First-principles data

HfSiGe2O8 [#10]
functional: r2SCAN
volume of the unit cell: 116.4 Å³
number of atoms in the cell: 12

CoSi35C36 [#156]
functional: r2SCAN
cell volume V (Z = 1): 745.2 Å³

Sc3Ga2N5 [C2/m]
functional: PET-OMAD-S (machine-learned potential)
conventional cell volume: 210.1 Å³
number of formula units Z: 2

Ge5Sn [#4]
functional: PET-OMat-S (machine-learned potential)
unit cell volume (12 atoms): 279.7 Å³
volume per atom: 23.31 Å³